Simulation summary

Crystal; Symmetry; Theory; Result
RhSr₃KO₆; R3̄c; r2SCAN; "convex hull distance ΔE_hull 0.0 meV per atom; cohesive energy per atom 4.81 eV/atom; density ρ 5.12 g/cm3"
PbBiPO6; P312; PBEsol; "single-crystal elastic constant C13 60.77 GPa; single-crystal elastic constant C33 114.9 GPa; single-crystal elastic constant C44 39.29 GPa; Poisson's ratio νH in the Hill approximation 0.330; longitudinal sound velocity vl (polycrystalline) 4.718 km s⁻¹; transverse sound velocity vt of the polycrystalline aggregate 2.375 km s⁻¹"